First-principles data

Formula & Space group & Method & Result \\
\hline
SrPtAs & P6$_3$/mmc & DFT (r2SCAN) & root mean square atomic displacement (Sr, ∥ c, 298 K) 0.096 Å; rms displacement of Sr perpendicular to c at 298 K 0.101 Å; root mean square atomic displacement (Pt, ∥ c, 298 K) 0.103 Å; rms displacement of Pt perpendicular to c at 298 K 0.098 Å; root mean square atomic displacement (As, ∥ c, 298 K) 0.143 Å; rms displacement of As perpendicular to c at 298 K 0.088 Å \\
Fe$_3$VSe$_4$ & P$\bar{4}$ & DFT (r2SCAN) & root mean square atomic displacement (Fe, ∥ c, 298 K) 0.123 Å; rms displacement of Fe perpendicular to c at 298 K 0.120 Å; root mean square atomic displacement (V, ∥ c, 298 K) 0.096 Å; rms displacement of V perpendicular to c at 298 K 0.093 Å; root mean square atomic displacement (Se, ∥ c, 298 K) 0.115 Å; rms displacement of Se perpendicular to c at 298 K 0.113 Å \\
CuZnPtO$_4$ & Imma & DFT (r2SCAN) & rms displacement u$_{rms}$ of Pt along [100] at T = 298 K 0.059 Å; √⟨u_b²⟩ of Pt at 298 K 0.049 Å; root mean square atomic displacement (Pt, ∥ c, 298 K) 0.058 Å; rms displacement u$_{rms}$ of O along [100] at T = 298 K 0.076 Å; √⟨u_b²⟩ of O at 298 K 0.069 Å; root mean square atomic displacement (O, ∥ c, 298 K) 0.081 Å \\
Ca2Al2SiO7 & P21 & DFT (r2SCAN) & rms displacement u$_{rms}$ of Ca along [100] at T = 298 K 0.086 Å; √⟨u_b²⟩ of Ca at 298 K 0.100 Å; root mean square atomic displacement (Ca, ∥ c, 298 K) 0.103 Å; rms displacement u$_{rms}$ of Al along [100] at T = 298 K 0.073 Å; √⟨u_b²⟩ of Al at 298 K 0.070 Å; root mean square atomic displacement (Al, ∥ c, 298 K) 0.068 Å \\
Zr$_3$Cu$_4$Ge$_2$ & P$\bar{6}$2m & DFT (r2SCAN) & root mean square atomic displacement (Zr, ∥ c, 298 K) 0.067 Å; rms displacement of Zr perpendicular to c at 298 K 0.069 Å; root mean square atomic displacement (Cu, ∥ c, 298 K) 0.084 Å; rms displacement of Cu perpendicular to c at 298 K 0.078 Å; root mean square atomic displacement (Ge, ∥ c, 298 K) 0.062 Å; rms displacement of Ge perpendicular to c at 298 K 0.068 Å \\
K$_3$Pt$_2$O$_4$ & Cmcm & DFT (r2SCAN) & rms displacement u$_{rms}$ of O along [100] at T = 298 K 0.094 Å; √⟨u_b²⟩ of O at 298 K 0.144 Å; root mean square atomic displacement (O, ∥ c, 298 K) 0.102 Å \\
In2SnSe & I-42d & r2SCAN+rVV10 & root mean square atomic displacement (In, ∥ c, 298 K) 0.143 Å; rms displacement of In perpendicular to c at 298 K 0.140 Å; root mean square atomic displacement (Sn, ∥ c, 298 K) 0.139 Å; rms displacement of Sn perpendicular to c at 298 K 0.134 Å; root mean square atomic displacement (Se, ∥ c, 298 K) 0.123 Å; rms displacement of Se perpendicular to c at 298 K 0.122 Å \\
MgGaRhO$_4$ & Imma & DFT (r2SCAN) & rms displacement u$_{rms}$ of Rh along [100] at T = 298 K 0.051 Å; √⟨u_b²⟩ of Rh at 298 K 0.048 Å; root mean square atomic displacement (Rh, ∥ c, 298 K) 0.051 Å; rms displacement u$_{rms}$ of O along [100] at T = 298 K 0.068 Å; √⟨u_b²⟩ of O at 298 K 0.064 Å; root mean square atomic displacement (O, ∥ c, 298 K) 0.068 Å \\